Simulation summary

Formula & Space group & Method & Result \\
\hline
Y$_5$Cu$_2$Au$_3$Al$_{15}$ & I4mm, no. 107 & r2SCAN & resistivity × MFP, worst axis 42.7 ×10⁻¹⁶ Ω m² \\
Nb$_3$MoIr$_4$ & Pmmm, no. 47 & r2SCAN & resistivity × MFP, worst axis 9.91 ×10⁻¹⁶ Ω m² \\
Sr$_4$GeSi$_3$ & Pmm2, no. 25 & r2SCAN & resistivity × MFP, worst axis 97.7 ×10⁻¹⁶ Ω m² \\
Zn3GaAl3 & P63/m & r2SCAN & resistivity × MFP, worst axis 7.47 ×10⁻¹⁶ Ω m² \\
NbRu$_3$Al$_2$ & P4/mmm, no. 123 & r2SCAN & resistivity × MFP, worst axis 15.0 ×10⁻¹⁶ Ω m² \\
Sr$_2$MgPd$_2$ & Fdd2, no. 43 & r2SCAN & resistivity × MFP, worst axis 29.2 ×10⁻¹⁶ Ω m² \\
AuBi$_2$Te & R$\bar{3}$m, no. 166 & r2SCAN+rVV10 & resistivity × MFP, worst axis 9.70 ×10⁻¹⁶ Ω m² \\
ZrTaGa & Fmmm, no. 69 & r2SCAN & resistivity × MFP, worst axis 27.6 ×10⁻¹⁶ Ω m² \\
Sr$_2$Ir$_4$GaSn$_3$ & P$\bar{4}$m2, no. 115 & r2SCAN & resistivity × MFP, worst axis 35.9 ×10⁻¹⁶ Ω m² \\
Ca$_3$Ag$_2$In$_7$ & R$\bar{3}$m, no. 166 & r2SCAN & resistivity × MFP, worst axis 24.9 ×10⁻¹⁶ Ω m² \\
FeRhIr$_3$B$_3$ & Pmmm, no. 47 & r2SCAN & resistivity × MFP, worst axis 547 ×10⁻¹⁶ Ω m² \\
BaCuBi$_2$ & Cmcm, no. 63 & r2SCAN+rVV10 & resistivity × MFP, worst axis 114 ×10⁻¹⁶ Ω m² \\
Fe$_{14}$GaAl & Cmmm, no. 65 & r2SCAN & resistivity × MFP, worst axis 13.2 ×10⁻¹⁶ Ω m²; degree of spin polarization of the current 65 % \\
ScZn4Ga2 & Cmmm & r2SCAN & resistivity × MFP, worst axis 13.4 ×10⁻¹⁶ Ω m² \\
Sr2Ni15Cu2 & R-3m & r2SCAN & resistivity × MFP, worst axis 15.6 ×10⁻¹⁶ Ω m²; degree of spin polarization of the current 54 % \\
Y$_3$Co$_2$Ge$_4$ & C2/m, no. 12 & r2SCAN & resistivity × MFP, worst axis 47.1 ×10⁻¹⁶ Ω m² \\
LaIr$_3$Ga$_4$ & P4/mmm, no. 123 & r2SCAN & resistivity × MFP, worst axis 15.2 ×10⁻¹⁶ Ω m² \\
AlGe & Imm2 & r2SCAN & resistivity × MFP, worst axis 143 ×10⁻¹⁶ Ω m² \\
Ni$_2$Pt$_6$Sn & C2/m, no. 12 & r2SCAN & resistivity × MFP, worst axis 30.6 ×10⁻¹⁶ Ω m² \\
La$_5$YP$_6$ & C2/m, no. 12 & r2SCAN+rVV10 & resistivity × MFP, worst axis 864 ×10⁻¹⁶ Ω m² \\
Ca$_6$CuZn$_2$ & Immm, no. 71 & r2SCAN & resistivity × MFP, worst axis 32.8 ×10⁻¹⁶ Ω m²; degree of spin polarization of the current 4 % \\
Sc$_3$CuGe$_3$ & C2/m, no. 12 & r2SCAN & resistivity × MFP, worst axis 48.1 ×10⁻¹⁶ Ω m² \\
SrCaGaSn & Amm2, no. 38 & r2SCAN & resistivity × MFP, worst axis 194 ×10⁻¹⁶ Ω m² \\
MnRuRh6 & P4/mmm & r2SCAN & resistivity × MFP, worst axis 9.22 ×10⁻¹⁶ Ω m² \\
ScRuGa & P$\bar{6}$2m, no. 189 & r2SCAN & resistivity × MFP, worst axis 36.6 ×10⁻¹⁶ Ω m² \\
HfNiPdPt & Pmmm, no. 47 & r2SCAN & resistivity × MFP, worst axis 61.7 ×10⁻¹⁶ Ω m² \\
Ti8Bi & I4/mmm & r2SCAN & resistivity × MFP, worst axis 17.6 ×10⁻¹⁶ Ω m² \\
HfNbZn2 & P4/mmm & r2SCAN & resistivity × MFP, worst axis 22.9 ×10⁻¹⁶ Ω m² \\
SmCoGa$_2$ & Cmmm, no. 65 & r2SCAN & resistivity × MFP, worst axis 58.7 ×10⁻¹⁶ Ω m² \\
La$_8$Ga$_2$Sb & C2/m, no. 12 & r2SCAN & resistivity × MFP, worst axis 33.3 ×10⁻¹⁶ Ω m² \\
BaCaPd$_2$P$_2$ & P$\bar{3}$m1, no. 164 & r2SCAN & resistivity × MFP, worst axis 53.3 ×10⁻¹⁶ Ω m² \\
La$_8$PdAg$_2$ & C2/m, no. 12 & r2SCAN & resistivity × MFP, worst axis 33.0 ×10⁻¹⁶ Ω m² \\